Ga2Si2O7 (C2/c, #15) by r²SCAN → unit cell volume (Z = 4) 486.2 Å³, volume per atom 11.05 Å³
CoPdH2 (R-3m, #166) by r²SCAN → unit cell volume (hexagonal axes) 199.0 Å³, number of atoms in the cell 24
Ta5Nb4Pd2 (C2/m, #12) by r²SCAN → unit cell volume (Z = 2) 384.3 Å³
InTe (Pnnm) by r²SCAN (remark: doubtful: it relaxed to a cell whose proportions differ from the given one's by over 8%) → unit cell volume (Z = 4) 267.8 Å³, volume per atom 33.47 Å³
Pb3GeO8 (P2, #3) by PET-OMat-S (machine-learned potential) → unit cell volume 157.4 Å³, number of atoms in the cell 12
MoVN2 (P-6m2, #187) by r²SCAN → unit cell volume (Z = 1) 37.04 Å³
Y2FeSn2 (C2/m) by r²SCAN → unit cell volume (20 atoms) 483.8 Å³, volume per atom 24.19 Å³
wurtzite AlP (P63mc) by GGA-PBE → unit cell volume 83.44 Å³, number of formula units Z 2
Cs2NaRuO4 (P-1, #2) by GGA-PBE → unit cell volume 333.1 Å³, number of formula units Z 2
MgYSc (P4/nmm, #129) by SevenNet-l3i5 (machine-learned potential) → unit cell volume 163.0 Å³, number of atoms in the cell 6
Hf6C (P-31m) by HSE → unit cell volume 142.7 Å³, number of atoms in the cell 7
TaNb3C4 (Pm-3m, #221) by WC → unit cell volume (8 atoms) 88.63 Å³
Sr2RuO5 (Pnma) by r²SCAN → unit cell volume 424.6 Å³, number of formula units Z 4
ZrTiO4 (I-4m2, #119) by r²SCAN → unit cell volume (12 atoms) 154.3 Å³, volume per atom 12.86 Å³
B5P2AsBi2 (C2, #5) by r2SCAN+SOC → unit cell volume 301.2 Å³, number of atoms in the cell 20, volume per atom 15.06 Å³
Ta2S5 (Pm) by r2SCAN+rVV10 → unit cell volume 1104 Å³, number of atoms in the cell 56
HgTe (F-43m, #216) by r2SCAN+D3(BJ)-ATM → unit cell volume (8 atoms) 280.0 Å³, volume per atom 35.00 Å³
ZrAuCu4 (F-43m) by EAM (force field) → unit cell volume 331.2 Å³, number of atoms in the cell 24
AgCo2Al3 (P4/mmm) by LDA → unit cell volume (6 atoms) 74.89 Å³, volume per atom 12.48 Å³
Ti6Ga2As (P-62m, #189) by PET-OMAD-S (machine-learned potential) → unit cell volume (Z = 1) 143.7 Å³
La2Cu6Ga (P-3m1, #164) by GGA-PBEsol → unit cell volume (9 atoms) 150.6 Å³
CsCu3O2 (P-3m1, #164) by r²SCAN → unit cell volume 126.2 Å³, number of formula units Z 1
Mg2Zn3CdSe4Te2 (Cm, #8) by HSE → unit cell volume (Z = 2) 654.4 Å³, volume per atom 27.27 Å³
BiVO4 (Cmmm, #65) by r²SCAN → unit cell volume (Z = 2) 152.7 Å³